First-principles data

antiperovskite Sr3GeO in Pnma was studied in DFT (PBEsol), where its cell volume equals 505.3 Å³ and its number of atoms in the cell equals 20.

Within MACE-MPA-0 (machine-learned potential), PdPtSi2 in Pmc21 is found to have a cell volume of 119.9 Å³ and a number of atoms in the cell of 8.

Within r2SCAN meta-GGA, Al2MoTi3 in P4/mmm is found to have a cell volume of 96.42 Å³ and a number of formula units Z of 1.

Within BKS (force field), α-cristobalite SiO2 is found to have a cell volume of 157.9 Å³ and a number of atoms in the cell of 12.

BaLa2Zn2 in Cmmm was studied in PET-OMat-S (machine-learned potential), where its cell volume equals 337.0 Å³ and its number of atoms in the cell equals 10.

Ti2CaSr2O7 in I4mm was studied in PET-MAD-S 1.6 (machine-learned potential), where its cell volume equals 302.2 Å³ and its number of atoms in the cell equals 24.

Within DFT (PBEsol), FeCoSn2 in P21 is found to have a cell volume (Z = 2) of 122.8 Å³.

Within r²SCAN+rVV10, C18H10Br2N2O4 in P21/c is found to have a cell volume of 758.9 Å³ and a number of atoms in the cell of 72.

Within SevenNet-l3i5 (machine-learned potential), MgZn2Nb in P4/mmm is found to have a cell volume of 66.20 Å³ and a number of formula units Z of 1.

In4La3Ca in I4mm was studied in DFT (PBEsol), where its cell volume (Z = 2) equals 459.3 Å³.

Within r2SCAN meta-GGA, Ga3SbN3As in P3m1 is found to have a cell volume (8 atoms) of 126.8 Å³ and a volume per atom of 15.86 Å³.

Within r²SCAN+rVV10, BaIn2O4 in Fd-3m is found to have a cell volume (Z = 8) of 891.0 Å³ and a volume per atom of 15.91 Å³.